DFT results

r²SCAN+rVV10 run on Sr3CeTh2As6 [C2/m, no. 12] finished: energy above hull (E_hull) = 1 meV atom⁻¹, crystal binding energy relative to isolated atoms = 5.02 eV per atom, calculated density = 6.28 g/cc, formation energy with SOC = -1.583 eV per atom
DFT-r2SCAN run on BaAs2O6 [P-31m, no. 162], absolute temperature 600 K finished: median heat-carrier speed in the least thermally conductive direction = 2.2 km s⁻¹, median lifetime of the phonons responsible for heat conduction along the hardest heat-flow direction = 7.6 ps